DFT results

Task: estimate the DFT-r2SCAN result for Ir4Si3As (Cmc21).
Answer: unit cell volume 469.4 Å³ and number of formula units Z 4